## Al3RuO6 in R32
r2SCAN meta-GGA results
cell volume (hexagonal axes): 540.6 Å³
number of formula units Z: 6
volume per atom: 9.010 Å³

## Mg3HgTe4 in P-43m
DFT (PBEsol) results
cell volume: 269.4 Å³
number of atoms in the cell: 8

## rhombohedral Sb2Se3
DFT-LDA results
cell volume (hexagonal axes): 384.0 Å³
number of atoms in the cell: 15
volume per atom: 25.60 Å³

## MnTiF6 in R-3
r2SCAN+rVV10 results
cell volume (hexagonal axes, Z = 3): 307.1 Å³

## Zn3Al in R-3m
DFT (PBEsol) results
cell volume (hexagonal axes): 176.7 Å³
number of atoms in the cell: 12

## Ag in Im-3m
EAM (force field) results
cell volume (2 atoms): 34.39 Å³
volume per atom: 17.19 Å³

## Hf12Hg3Pb2B6Bi5 in P-6m2
r2SCAN+rVV10 results
cell volume: 559.4 Å³
number of atoms in the cell: 28
volume per atom: 19.98 Å³

## YOF in Pbca
r2SCAN meta-GGA results
cell volume (Z = 16): 630.2 Å³

## MgCdTe2 in P-4m2
r2SCAN meta-GGA results
cell volume: 276.1 Å³
number of atoms in the cell: 8

## Hf4ZnInN2 in P-6m2
r2SCAN+rVV10+SOC results
cell volume: 127.4 Å³
number of formula units Z: 1
volume per atom: 15.93 Å³

## AsPO4 in Cc
r2SCAN meta-GGA results
cell volume (Z = 4): 314.4 Å³

## Pb6ZnSnSe3Te5 in Amm2
DFT (PBEsol) results
cell volume: 959.4 Å³
number of atoms in the cell: 32